Computed values

perovskite-type RbTaO₃ was studied in LDA, where its unit cell volume equals 63.37 Å³, its number of formula units Z equals 1 and its volume per atom equals 12.67 Å³.

LiRh₄ZnGa₂ (P4/mmm, no. 123) was studied in r2SCAN, where its unit cell volume (8 atoms) equals 105.2 Å³.

MnTcO₄ (I4₁md, no. 109) was studied in r2SCAN+U, where its unit cell volume (Z = 4) equals 253.4 Å³.

Within PBE, Ba₂HgGeO₅ (Pmm2, no. 25) is found to have a unit cell volume of 159.7 Å³, a number of atoms in the cell of 9 and a volume per atom of 17.74 Å³.

C3H7Br2NO2Pb (P21/c) was studied in r2SCAN+rVV10, where its unit cell volume equals 802.6 Å³ and its number of atoms in the cell equals 64.

Within r2SCAN+rVV10, SrYbCd₂Bi₄ (I4mm, no. 107) is found to have a unit cell volume of 469.4 Å³, a number of formula units Z of 2 and a volume per atom of 29.34 Å³.

Ge₂Sc₂S₂Te₃ (Cm, no. 8) was studied in r2SCAN, where its unit cell volume equals 474.4 Å³ and its number of formula units Z equals 2.

Within optB88-vdW, ordered Cd₀.₅Zn₀.₅Se (R3m, no. 160) is found to have a unit cell volume (hexagonal axes) of 324.4 Å³ and a number of atoms in the cell of 12.

Within r2SCAN, hexagonal BiPO₄ is found to have a unit cell volume (Z = 3) of 275.0 Å³.

Within PBE, TmCo₉Sn₄ (I4/mcm, no. 140) is found to have a unit cell volume of 844.5 Å³ and a number of atoms in the cell of 56.

CuAl₂ (Cmmm, no. 65) was studied in LDA, where its unit cell volume equals 167.0 Å³ and its number of atoms in the cell equals 12.

Within PBEsol, CuZn₂AlS₄ (I-42m, no. 121) is found to have a unit cell volume (16 atoms) of 299.3 Å³ and a volume per atom of 18.71 Å³.

Lu3InS4 (Pm-3m) was studied in PBE, where its unit cell volume equals 167.1 Å³ and its number of formula units Z equals 1.

Within r2SCAN, ZnGa₂SiAs₃P (Cm, no. 8) is found to have a unit cell volume (16 atoms) of 342.9 Å³ and a volume per atom of 21.43 Å³.

Within PET-OMAD-S (machine-learned potential), Ba3Zn2Pb4 (C2/m) is found to have a unit cell volume (18 atoms) of 605.2 Å³.

Within PBE, Li₂Mn₃F₁₂ (C2, no. 5) is found to have a unit cell volume (Z = 2) of 386.6 Å³.

Cu2Hg2Zn (I4/mmm) was studied in r2SCAN, where its unit cell volume (Z = 2) equals 160.5 Å³.

Within vdW-DF-cx, Ge2Se3 (R-3m) is found to have a unit cell volume (hexagonal axes) of 326.1 Å³ and a number of atoms in the cell of 15.

Within r2SCAN, Ta₅Si₈ (P4/mbm, no. 127) is found to have a unit cell volume of 407.4 Å³ and a number of atoms in the cell of 26.

WTe₂ (R3m, no. 160) was studied in LDA, where its unit cell volume (hexagonal axes, Z = 3) equals 217.5 Å³ and its volume per atom equals 24.16 Å³.

InCd₃ (Pm-3m, no. 221) was studied in PBE, where its unit cell volume (4 atoms) equals 95.25 Å³ and its volume per atom equals 23.81 Å³.

Within r2SCAN, ordered Mg₀.₂Zn₀.₈O (I4/mmm, no. 139) is found to have a unit cell volume of 193.6 Å³ and a number of atoms in the cell of 20.

TlGaSeTe (P-6m2) was studied in PBE+D3(BJ), where its unit cell volume (8 atoms) equals 243.7 Å³ and its volume per atom equals 30.46 Å³.

Within SevenNet-0 (machine-learned potential), RuCu₃Al₆ (P3m1, no. 156) is found to have a unit cell volume (Z = 1) of 151.6 Å³.